Task: estimate the DFT-r2SCAN result for Ti3Pd2Zn2 (R-3m, rhombohedral).
Answer: total magnetic moment 0.00 μB per formula unit